Task: estimate the r2SCAN result for ScNb₅Mo₆ (Immm).
Answer: energy above hull (E_hull) 92 meV atom⁻¹, atomization energy per atom 5.86 eV per atom, density of states at the Fermi level 0.88 per eV per atom, unenhanced Sommerfeld coefficient γ 24.7 mJ/(mol K²) and density 8.90 g/cm3

Q: What does r2SCAN give for CrB-type ThCo?
A: The energy above hull (E_hull) is 0.0 meV atom⁻¹, the atomization energy per atom is 5.50 eV per atom, the density of states at the Fermi level is 0.65 per eV per atom, the unenhanced Sommerfeld coefficient γ is 3.06 mJ/(mol K²), the density is 11.83 g/cm3 and the DFT+SOC formation energy is -0.195 eV per atom.

Q: What does r2SCAN give for Zr₃BP (Cmcm)?
A: The energy above hull (E_hull) is 68 meV atom⁻¹, the atomization energy per atom is 6.32 eV per atom, the density of states at the Fermi level is 0.63 per eV per atom, the unenhanced Sommerfeld coefficient γ is 7.40 mJ/(mol K²) and the density is 5.99 g/cm3.

Q: What does r²SCAN+U give for CoPtSnO6 (P42nm)?
A: The energy above hull (E_hull) is 83 meV atom⁻¹, the density of states at the Fermi level is 0.23 per eV per atom, the unenhanced Sommerfeld coefficient γ is 4.86 mJ/(mol K²), the density is 7.84 g/cm3 and the DFT+SOC formation energy is -1.166 eV per atom.

Task: estimate the r2SCAN result for Ti5Ga2Sn (I4/mcm).
Answer: energy above hull (E_hull) 42 meV atom⁻¹, atomization energy per atom 4.49 eV per atom, density of states at the Fermi level 0.66 per eV per atom, unenhanced Sommerfeld coefficient γ 12.56 mJ/(mol K²), density 5.91 g/cm3 and DFT+SOC formation energy -0.441 eV per atom

Q: What does r2SCAN give for Ca₂MgZn₂ (Immm)?
A: The energy above hull (E_hull) is 12 meV atom⁻¹, the atomization energy per atom is 1.99 eV per atom, the density of states at the Fermi level is 0.51 per eV per atom, the unenhanced Sommerfeld coefficient γ is 6.05 mJ/(mol K²) and the density is 3.13 g/cm3.

Task: estimate the r2SCAN result for La5Ru3Zn2 (I213).
Answer: energy above hull (E_hull) 0.0 meV atom⁻¹, atomization energy per atom 4.54 eV per atom, density of states at the Fermi level 0.45 per eV per atom, unenhanced Sommerfeld coefficient γ 10.5 mJ/(mol K²) and density 7.83 g/cm3

Task: estimate the r2SCAN result for HfRuGa (P-62m).
Answer: energy above hull (E_hull) 63 meV atom⁻¹, atomization energy per atom 5.80 eV per atom, density of states at the Fermi level 0.68 per eV per atom, unenhanced Sommerfeld coefficient γ 4.77 mJ/(mol K²), density 11.73 g/cm3 and DFT+SOC formation energy -0.638 eV per atom

Task: estimate the r2SCAN result for Ni₂SbTe₃ (C2/m).
Answer: energy above hull (E_hull) 45 meV atom⁻¹, atomization energy per atom 3.31 eV per atom, density of states at the Fermi level 0.59 per eV per atom, unenhanced Sommerfeld coefficient γ 8.40 mJ/(mol K²), density 7.51 g/cm3 and DFT+SOC formation energy -0.194 eV per atom

Q: What does r2SCAN give for AuZn₂ (Cmcm)?
A: The energy above hull (E_hull) is 4 meV atom⁻¹, the atomization energy per atom is 2.32 eV per atom, the density of states at the Fermi level is 0.24 per eV per atom, the unenhanced Sommerfeld coefficient γ is 1.68 mJ/(mol K²), the density is 11.97 g/cm3 and the DFT+SOC formation energy is -0.205 eV per atom.

Task: estimate the r2SCAN result for V₃Cr₂Co (P4/mmm).
Answer: energy above hull (E_hull) 63 meV atom⁻¹, atomization energy per atom 4.33 eV per atom, density of states at the Fermi level 0.81 per eV per atom, unenhanced Sommerfeld coefficient γ 11.40 mJ/(mol K²) and density 7.08 g/cm3

Q: What does r2SCAN give for C14 Laves phase Na2Ba (P63/mmc)?
A: The energy above hull (E_hull) is 0.0 meV atom⁻¹, the atomization energy per atom is 1.42 eV per atom, the density of states at the Fermi level is 0.70 per eV per atom, the unenhanced Sommerfeld coefficient γ is 4.92 mJ/(mol K²) and the density is 2.15 g/cm3.